Simulation summary

At the r2SCAN+rVV10 level, Cs3GdSe3 in P63/m shows a cell volume V (14 atoms) of 700.1 Å³.

According to LDA, LiZnP in F-43m has a unit-cell volume (Z = 4) of 177.3 Å³ and a volume per atom of 14.78 Å³.

At the r2SCAN level, Sc<sub>3</sub>Se<sub>3</sub>S in I4<sub>1</sub>32 shows a volume of the unit cell (Z = 8) of 1233 Å³ and a volume per atom of 22.02 Å³.

At the r2SCAN level, Th<sub>2</sub>Ta<sub>2</sub>O<sub>9</sub> in C222<sub>1</sub> shows a volume of the unit cell of 1342 Å³, a number of formula units Z of 8 and a volume per atom of 12.90 Å³.

At the PBEsol level, CsBrF<sub>6</sub> (caesium hexafluorobromate) in R-3m shows a unit cell volume (hexagonal axes) of 451.7 Å³ and a number of formula units Z of 3.

At the r2SCANh level, Ti4Sn14IrTaO40 in P-1 shows a conventional cell volume of 694.2 Å³ and a number of formula units Z of 1.

At the r2SCAN level, Ta2W3 in I4/mmm shows a cell volume (Z = 2) of 166.2 Å³.

According to r2SCAN, ThTi<sub>2</sub>N<sub>4</sub> in Pbcn has a volume of the unit cell (Z = 4) of 364.8 Å³.

According to r2SCAN, PbTeO<sub>4</sub> (lead tellurate) in P2<sub>1</sub>/c has a cell volume V (Z = 8) of 697.9 Å³.

At the r2SCAN level, Sc<sub>3</sub>Rh<sub>2</sub>Ag in P4/mmm shows a unit cell volume of 106.2 Å³, a number of atoms in the cell of 6 and a volume per atom of 17.70 Å³.

According to PBE, La<sub>2</sub>ZrN<sub>2</sub>S<sub>2</sub> in P-6m2 has a cell volume of 145.1 Å³ and a number of atoms in the cell of 7.

At the PBEsol level, Li<sub>2</sub>Au<sub>2</sub>SnSb in P-4m2 shows a unit cell volume (6 atoms) of 124.6 Å³ and a volume per atom of 20.76 Å³.

According to r2SCAN, NiSc<sub>7</sub>S<sub>6</sub> in R-3 has a cell volume V (hexagonal axes) of 749.3 Å³ and a number of atoms in the cell of 42.

At the r2SCAN level, ZrNbAs in I4/mmm shows a cell volume (Z = 4) of 221.3 Å³.

At the optB88-vdW level, CdGa<sub>2</sub>Se<sub>2</sub>Te<sub>2</sub> in C2 shows a unit cell volume of 415.7 Å³, a number of formula units Z of 2 and a volume per atom of 29.70 Å³.

At the HSE06+D3 level, SiSe in Cmcm shows a cell volume V of 187.6 Å³, a number of atoms in the cell of 8 and a volume per atom of 23.45 Å³.